{"compound": "monoclinic KGeBrF₂", "space_group": "#11", "method": "r²SCAN+rVV10", "maximum zone-center phonon frequency without the nonanalytic correction [cm⁻¹]": 556, "Raman shift of the strongest line from 120 to 400 cm⁻¹ [cm⁻¹]": 142, "dS/dΩ of the strongest Raman line within 120–400 cm⁻¹ [10⁻⁹ per cm and steradian]": 1293.8, "total Raman efficiency S_tot in the 120–400 cm⁻¹ window without LO lines [10⁻⁹ per cm and steradian]": 1449.4, "integrated intensity of the strongest Raman peak between 120 and 400 cm⁻¹ relative to the whole spectrum [%]": 32}
{"compound": "tetragonal NaSn", "space_group": "#123", "method": "rev-vdW-DF2", "remark": "doubtful: the k-mesh, or the interpolation on it, may be too coarse", "electronic DOS in a window of about ±0.2 eV centered on the Fermi energy [states/eV per atom]": 0.471}